Computed values

tetragonal AgZn2AlSe4 [I-42m], vacant Se site (Va_Se) by r2SCAN with HSE06 band edges -> transition level ε(0/2+) measured from the VBM 0.82 eV, transition level ε(0/2+) measured down from the CBM 1.39 eV